Computed values

Li4V2O5 [C2/m, no. 12] by r2SCAN → cell volume (Z = 4) 375.8 Å³